Simulation summary

Crystal & Symmetry & Functional & Result \\
\hline
sperrylite (PtAs₂) & - & r²SCAN & unit cell volume 217.0 Å³; number of atoms in the cell 12 \\
rhombohedral lithium titanium osmium oxide (Li₂TiOsO₆) & R3, No. 146 & r²SCAN & volume of the conventional unit cell (hexagonal axes, Z = 3) 293.7 Å³ \\